Calculated properties

* La8P3SeS4 (space group R-3m): r²SCAN+rVV10 resistivity times mean free path along worst axis 21.2 ×10⁻¹⁶ Ω m²